Simulation summary

| crystal | symmetry | theory | remark | result |
|---|---|---|---|---|
| SrMnP<sub>2</sub> | Amm2 | r2SCAN meta-GGA | - | unit-cell volume 689.3 Å³; number of atoms in the cell 32; volume per atom 21.54 Å³ |
| TiTa<sub>5</sub> | P2/m | DFT (PBEsol) | - | unit-cell volume (Z = 1) 104.7 Å³ |
| ZrSn2S6 | C2/m | SevenNet-0+D3(BJ) (machine-learned potential) | - | unit-cell volume (18 atoms) 398.4 Å³; volume per atom 22.14 Å³ |
| Ti<sub>6</sub>Os<sub>7</sub>P<sub>5</sub> | P-6 | r2SCAN meta-GGA | - | unit-cell volume 253.8 Å³; number of formula units Z 1 |
| SrZnAl | P6<sub>3</sub>/mmc | r2SCAN meta-GGA | - | unit-cell volume (6 atoms) 155.5 Å³; volume per atom 25.91 Å³ |
| Sn<sub>2</sub>SiGeS<sub>4</sub>Se<sub>4</sub> | C2 | DFT (PBEsol) | - | unit-cell volume 642.7 Å³; number of formula units Z 2 |
| La<sub>3</sub>Pd<sub>4</sub>Ga<sub>4</sub> | Immm | PET-OMAD-S (machine-learned potential) | doubtful: it relaxed to a cell whose proportions differ from the given one's by over 8% | unit-cell volume 452.4 Å³; number of atoms in the cell 22 |
| rhombohedral barium titanate | - | PET-OMAD-S (machine-learned potential) | - | unit-cell volume (hexagonal axes) 191.7 Å³; number of formula units Z 3 |
| CoAgSn<sub>6</sub> | R-3 | HSE06 hybrid DFT | - | unit-cell volume (hexagonal axes, 24 atoms) 579.3 Å³ |
| Sn3Ge2Si | P3m1 | DFT (PBE) | - | unit-cell volume 176.3 Å³; number of atoms in the cell 6; volume per atom 29.39 Å³ |
| Ga<sub>2</sub>PSb | P-4m2 | MACE-MPA-0+D3(BJ) (machine-learned potential) | - | unit-cell volume 96.29 Å³; number of formula units Z 1 |
| Li<sub>24</sub>TaNb<sub>7</sub>O<sub>32</sub> | R3m | HSE06 hybrid DFT | - | unit-cell volume (hexagonal axes, 192 atoms) 1772 Å³; volume per atom 9.230 Å³ |
| Ir<sub>5</sub>Pd | P4/mmm | r2SCAN meta-GGA | - | unit-cell volume (Z = 1) 85.89 Å³; volume per atom 14.32 Å³ |
| tin diselenide | I-42d | MACE-MPA-0+D3(BJ) (machine-learned potential) | doubtful: it relaxed to a cell whose proportions differ from the given one's by over 8% | unit-cell volume (12 atoms) 352.3 Å³ |
| indium molybdate | R-3c | r2SCAN+rVV10 | - | unit-cell volume (hexagonal axes) 1984 Å³; number of formula units Z 6; volume per atom 19.45 Å³ |
| Mo<sub>3</sub>WSb<sub>6</sub> | Cm | PET-MAD-S 1.6 (machine-learned potential) | - | unit-cell volume 427.4 Å³; number of atoms in the cell 20; volume per atom 21.37 Å³ |